Computed values

PBEsol run on LiCo2IO6 [R3], +1.5% biaxial strain in the (10-10) plane, other dimensions held finished: average in-plane stress (tensile positive) = 4.502 GPa
PBEsol run on Cd₃Hg₂ZnTe₆ (cadmium mercury zinc telluride) [No. 156], (0001) biaxial strain, ε_∥ = +2.4%, ε_⊥ = 0 finished: average in-plane stress (tensile positive) = 2.079 GPa